Calculated properties

Calculations on a (0001)-oriented surface of rhombohedral Al3 Ni1 Zr2 (R3̄m, #166) (spin-unpolarized) with GGA-PBEsol yield a surface energy of 2.08 J/m2. With r²SCAN, we obtain for orthorhombic Ni6 Sc5 Ti1 (Immm, #71) a volume of 15.2 Å³/atom. Calculations on neutral V_Mn (site 2 of 2) in triclinic F2 Mg1 Mn2 O8 P2 (P1, #1) (relative to the pure elements, supercell of 30 atoms) with BEEF-vdW (remark: doubtful: it includes the strain energy of another functional's geometry) yield a formation energy of 5.91 eV. With r²SCAN, we obtain for tetragonal Rh3 Sc2 Ti1 (P4/mmm, #123) a quadrupole coupling size (Ti) of 1.37 MHz and a highest NQR line (Ti) of 0.293 MHz. With r²SCAN, we obtain for Tl in place of Ge or Si at the interface of Ge on Si0.25Ge0.75(001) (1.59×10¹⁴ per cm²) (remark: the alloy is an ordered stand-in) an energy relative to the main interface site (in place of Ge, in the first atomic layer of Ge) of 0.02 eV, an energy relative to the main interface site (in place of Ge, in the second atomic layer of Ge) of 0.00 eV and an energy relative to the main interface site (in place of Ge, in the interior of Ge) of -0.01 eV. Calculations on orthorhombic Al1 S4 Sc1 Zn1 (Imma, #74) with r²SCAN yield a field gradient Vzz (Zn) of 0.41 ×10²¹ V/m², a field gradient's asymmetry (Zn) of 0.04, a quadrupole coupling size (Zn) of 1.20 MHz, a highest NQR line (Zn) of 0.360 MHz, a field gradient Vzz (Sc) of 0.94 ×10²¹ V/m² and a field gradient's asymmetry (Sc) of 0.65. Calculations on orthorhombic In1 K1 S2 (Pna2₁, #33) (-1% equibiaxial strain in (100)) with revPBE0 yield a theoretical smallest direct gap of 3.983 eV. With r²SCAN, we obtain for tetragonal Co1 Cr2 Pd9 (P4/mmm, #123) a log moment slope with log volume of 0.49 and a hydrostatic bulk modulus of 170 GPa. With HSE, we obtain for hexagonal niobium(II) sulfide (P6̄m2, #187) (uniaxially strained by +1.5% along [11̄00], zero transverse strain) a theoretical band gap of 0.00 eV. With PBEsol with spin–orbit coupling, we obtain for hexagonal B2 Ir3 La1 (P6/mmm, #191) a superconducting gap of 0.43 meV, a gap spread of 85 %, a London penetration depth of 65 nm, a coherence length of 140 nm, a Sommerfeld coefficient with phonon enhancement of 8.8 mJ/(K² mol of formula units) and a states of both spins at Fermi level of 0.37 per eV per atom. With PET-OMat-S+D3(BJ) (machine-learned potential), we obtain for rhombohedral Ba1 Mg2 O8 Sb2 (R3̄, #148) a lowest optical phonon at the zone centre (negative if imaginary) of 53.51 cm⁻¹. With GGA-PBEsol, we obtain for triclinic As1 Cd1 Ge2 Mg1 P3 (P1, #1) ([010] axis strained uniaxially by +3%) (remark: doubtful) a mean electronic relative permittivity of 12.05 and a long-wavelength refractive index (mean over directions) of 3.471. With BEEF-vdW, we obtain for tetragonal Mg2 Sc1 Sn1 (P4/mmm, #123) (external pressure of 6 GPa) (remark: without LO-TO splitting) a highest zone-center phonon of 302 cm-1. With r²SCAN, we obtain for monoclinic Al1 As2 Ga2 In1 P2 (Pm, #6) an energy of mixing from InGa3As2P2 and InAl3As2P2 in the Pmm2 structure of 0.506 meV/atom. With r²SCAN shifted to the HSE06 gap, we obtain for tetragonal Ag1 F5 Rb2 (P4/mmm, #123) a refractive index at long wavelengths of 1.84, an electronic permittivity of 3.37, a refractive index at 589 nm of 2.14, a birefringence at long wavelengths of 0.621, a birefringence at 589 nm of 1.200 and an onset of direct absorption at 1 per μm of 2.74 eV. Calculations on Pt6AuMn (Fm-3m) with WC (remark: not the ground state) yield a magnetic moment of 0.60 μB/atom. With HSE, we obtain for Cs2RhBr6 (Fm-3m) a theoretical band gap of 0.88 eV. Calculations on orthorhombic O1 Pb1 Zr3 (Cmcm, #63) with r²SCAN yield an interband ε2 (3 eV) of 14 and an interband ε2 (5 eV) of 8.3. With HSE06 with spin–orbit coupling, we obtain for the In₀.₃₁₂₅Ga₀.₆₈₇₅As/In₀.₁₂₅Ga₀.₈₇₅As heterojunction (substrate: GaAs(001)) an electron barrier from the first layer into the second of 0.140 eV, a hole barrier from the first layer into the second of 0.0709 eV, a theoretical first layer's gap of 0.878 eV and a theoretical second layer's gap of 1.09 eV. With r²SCAN, we obtain for tetragonal Cu2 Ga1 Se4 Sr1 (I4̄2m, #121) an absorption of a small sphere in water (400 to 700 nm) of 5.7 μm²/μm³ and an absorption of a small sphere in water (700 to 1350 nm) of 4.8 μm²/μm³. With r²SCAN, we obtain for tetragonal Pd2 Si2 U1 (I4/mmm, #139) a nearest neighbours (Si–Si) of 2.33 Å, a nearest neighbours (Pd–Si) of 2.48 Å and a nearest neighbours (U–Si) of 3.12 Å. Calculations on monoclinic C1 Cl1 F3 O3 S1 (P2₁/c, #14) with r²SCAN+rVV10 yield an electrons per atom (filled shells, C 2p) of 1.2, a band centre from the valence band top (filled shells, C 2p) of -8.21 eV, an electrons per atom (filled shells, S 3p) of 1.5, a band centre from the valence band top (filled shells, S 3p) of -6.10 eV, an electrons per atom (filled shells, Cl 3p) of 5.1 and a band centre from the valence band top (filled shells, Cl 3p) of -1.34 eV. Calculations on monoclinic Cl6 Na1 Sc1 Tl2 (P2₁/c, #14) with r²SCAN+rVV10 yield a field gradient Vzz (Sc) of -0.127 ×10²¹ V/m², a field gradient's asymmetry (Sc) of 0.90, a quadrupole coupling size (Sc) of 0.676 MHz and a highest NQR line (Sc) of 0.132 MHz. With r²SCAN+rVV10, we obtain for C16H20Mo6N6NiO22 (P-1) a formation energy of -0.88 eV/atom. With MS-B86bl, we obtain for orthorhombic Ge1 Ti1 (Cmcm, #63) a theoretical band gap of 0.00 eV. With r²SCAN, we obtain for monoclinic Gd1 O8 Rb1 W2 (C2/c, #15) an energy above hull of 0.0 meV/atom, a cohesive energy of 6.37 eV/atom, a density of 7.51 g/cm³ and a formation energy with spin-orbit coupling of -2.743 eV/atom. With r²SCAN with spin–orbit coupling, we obtain for p-type carriers in rhombohedral caesium hexafluoroarsenate (R3̄, #148) (remark: The holes are so heavy that they may hop rather than move in bands, which the calculation assumes) a Seebeck coefficient at 300 K (doping 1e+18 per cm³) of 892 μV/K, a Seebeck coefficient at 300 K (doping 1e+19 per cm³) of 694 μV/K, a Seebeck coefficient at 300 K (doping 1e+20 per cm³) of 495 μV/K and a Seebeck coefficient at 300 K (doping 1e+21 per cm³) of 297 μV/K. Calculations on monoclinic Be3 Mg1 Se4 (Pm, #6) with r²SCAN+rVV10 yield a density of 3.97 g/cm³ and a cohesive energy of 4.03 eV/atom. With r²SCAN, we obtain for Sr2Pt3Zn4In (P-4m2) a states at the Fermi level per eV per atom of its element (Sr 4d) of 0.37, a states at the Fermi level per eV per atom of its element (Pt 5d) of 0.23, a states at the Fermi level per eV per atom of its element (Zn 3d) of 0.010, a states at the Fermi level per eV per atom of its element (In 5s) of 0.089 and a states at the Fermi level per eV per atom of its element (In 5p) of 0.72. With HSE, we obtain for monoclinic F1 Mn6 O11 (Cm, #8) a sizes of the largest moments within atomic spheres (Mn) of 3.21 μB. With r²SCAN, we obtain for hexagonal Hf3 N1 (P6₃22, #182) a nearest neighbours (Hf–N) of 2.23 Å. With r²SCAN+rVV10, we obtain for triclinic C₉H₇FO₂S (P1̄, #2) a bulk modulus of 13 GPa.